K4Sn2Si3O12 (space group R-3c) was studied in PBE0, where its heat of formation equals -2.28 eV atom⁻¹.

Sr2MgPt4Ga3 (space group P-4m2) was studied in r²SCAN, where its heat of formation equals -0.93 eV atom⁻¹.

Within HSE06, Fr4AuBr3 (space group Cmmm) is found to have a heat of formation of -1.46 eV atom⁻¹.

Sr2YCoO5 (space group P4/mmm) was studied in r²SCAN+U, where its heat of formation equals -2.74 eV atom⁻¹.